Computed values

crystal, space group, case, method, remark, result
Cd2SiSeS3, P1, -, PET-OMAD-S (machine-learned potential), -, lowest zone-center optical phonon frequency (negative if imaginary) 61.23 1/cm
CuAu-ordered In0.5Ga0.5P, -, "(100) surface plane, outermost layer InP, subsurface GaP, from the bulk band edges", r2SCAN, -, surface EA 3.83 eV
cubic Zn6ZrO8 (zinc zirconium oxide), Fm-3m, -, PBEsol+U, -, lowest zone-center optical phonon frequency (negative if imaginary) 50.11 1/cm; ε∞ (isotropic average) 5.029; isotropically averaged refractive index n(λ → ∞) 2.243; double refraction (ne − no) 0.000
C2H12CuN8O8, C2/c, -, r2SCAN+rVV10, -, number of 3d electrons per copper atom in filled states 9.3; mean energy of the filled copper 3d states measured from the valence band edge -2.15 eV; number of 2p electrons per carbon atom in filled states 2.3; mean energy of the filled carbon 2p states measured from the valence band edge -5.41 eV; number of 2p electrons per oxygen atom in filled states 4.4; mean energy of the filled oxygen 2p states measured from the valence band edge -4.23 eV
rhombohedral Ga2Al2BAs5, R3m, "+1.5% biaxial strain in the (10-10) plane, other dimensions held", r2SCAN, without LO-TO splitting, ω_max(Γ) 621 1/cm
chalcopyrite Ga0.5Al0.5N, -, holes, HSE06+SOC, -, Seebeck coefficient at room temperature and a carrier concentration of 1e+18 cm⁻³ 668 μV/K; Seebeck coefficient at room temperature and a carrier concentration of 1e+19 cm⁻³ 470 μV/K; Seebeck coefficient at room temperature and a carrier concentration of 1e+20 cm⁻³ 278 μV/K; Seebeck coefficient at room temperature and a carrier concentration of 1e+21 cm⁻³ 112 μV/K
RuPt2, I4/mmm, -, PBEsol, doubtful: the cell is unstable against strain in DFT, elastic stiffness coefficient c11 281.2 GPa; elastic stiffness coefficient c12 366.9 GPa; elastic stiffness coefficient c13 197.1 GPa; elastic stiffness coefficient c33 590.7 GPa; elastic stiffness coefficient c44 177.2 GPa
tetragonal V-Zn compound VZn3, P4/mmm, -, r2SCAN, -, absorption cross section per unit volume of a small sphere in water from 400 to 700 nm 14 μm²/μm³; absorption cross section per unit volume of a small sphere in water from 700 to 1350 nm 4.7 μm²/μm³
tetragonal TmPO4, I4_1/amd, holes, HSE06, -, (PF/τ)_max (300 K) 15 ×10¹⁰ W/(m K² s); (PF/τ)_max (600 K) 48 ×10¹⁰ W/(m K² s); (PF/τ)_max (900 K) 67 ×10¹⁰ W/(m K² s)
cubic Mn-Pd-Pt-Cu compound MnPdPtCu, F-43m, -, r2SCAN, -, highest spin moment in any atom-centred sphere 4.05 μB
Zr3GaO, Cmcm, -, r2SCAN, -, nearest-neighbour bond length d(Zr–O) 2.26 Å; nearest-neighbour bond length d(Zr–Ga) 2.77 Å
rhombohedral TlBi2NbO6 (thallium bismuth niobium oxide), R3, -, r2SCAN, -, number of 6s electrons per thallium atom in filled states 1.9; mean energy of the filled thallium 6s states measured from the valence band edge -3.27 eV; number of 6p electrons per thallium atom in filled states 0.6; mean energy of the filled thallium 6p states measured from the valence band edge -2.56 eV; number of 6s electrons per bismuth atom in filled states 1.7; mean energy of the filled bismuth 6s states measured from the valence band edge -7.79 eV